Calculated properties

Calculations on CaPdZnGe2 in I-4m2 with r2SCAN yield a Ca 3d PDOS at EF (states/eV/Ca atom) of 0.23, a Pd 4d PDOS at EF (states/eV/Pd atom) of 0.26, a Zn 3d PDOS at EF (states/eV/Zn atom) of 0.015, a Ge 4s PDOS at EF (states/eV/Ge atom) of 0.036 and a Ge 4p PDOS at EF (states/eV/Ge atom) of 0.36. With r2SCAN+rVV10, we obtain for Ag3Cl3F in Cmcm an Ag 4d PDOS at EF (states/eV/Ag atom) of 0.41, a Cl 3p PDOS at EF (states/eV/Cl atom) of 0.36 and a F 2p PDOS at EF (states/eV/F atom) of 0.16. With r2SCAN, we obtain for YZrNi4Ga2 in P-6m2 an Y 4d PDOS at EF (states/eV/Y atom) of 0.69, a Zr 4d PDOS at EF (states/eV/Zr atom) of 0.86, a Ni 3d PDOS at EF (states/eV/Ni atom) of 0.41, a Ga 4s PDOS at EF (states/eV/Ga atom) of 0.026 and a Ga 4p PDOS at EF (states/eV/Ga atom) of 0.70. With r2SCAN, we obtain for LaGd2Mg3CdIn2 in Amm2 a La 5d PDOS at EF (states/eV/La atom) of 0.67, a La 4f PDOS at EF (states/eV/La atom) of 0.072, a Gd 5d PDOS at EF (states/eV/Gd atom) of 0.66, a Gd 4f PDOS at EF (states/eV/Gd atom) of 0.028, a Cd 4d PDOS at EF (states/eV/Cd atom) of 0.004 and an In 5s PDOS at EF (states/eV/In atom) of 0.008. With r2SCAN, we obtain for ScIrPdIn in F-43m a Sc 3d PDOS at EF (states/eV/Sc atom) of 0.45, an Ir 5d PDOS at EF (states/eV/Ir atom) of 0.50, a Pd 4d PDOS at EF (states/eV/Pd atom) of 0.28, an In 5s PDOS at EF (states/eV/In atom) of 0.050 and an In 5p PDOS at EF (states/eV/In atom) of 0.38. Calculations on LaYAl2 in Amm2 with r2SCAN yield a La 5d PDOS at EF (states/eV/La atom) of 0.86, a La 4f PDOS at EF (states/eV/La atom) of 0.053, an Y 4d PDOS at EF (states/eV/Y atom) of 0.86 and an Al 3p PDOS at EF (states/eV/Al atom) of 0.41. With r2SCAN, we obtain for Zr3Ir2CuZnGa2 in Amm2 a Zr 4d PDOS at EF (states/eV/Zr atom) of 0.60, an Ir 5d PDOS at EF (states/eV/Ir atom) of 0.54, a Cu 3d PDOS at EF (states/eV/Cu atom) of 0.086, a Zn 3d PDOS at EF (states/eV/Zn atom) of 0.009, a Ga 4s PDOS at EF (states/eV/Ga atom) of 0.041 and a Ga 4p PDOS at EF (states/eV/Ga atom) of 0.35. Calculations on Cu10Ge3 in P63/m with r2SCAN yield a Cu 3d PDOS at EF (states/eV/Cu atom) of 0.077, a Ge 4s PDOS at EF (states/eV/Ge atom) of 0.070 and a Ge 4p PDOS at EF (states/eV/Ge atom) of 0.34.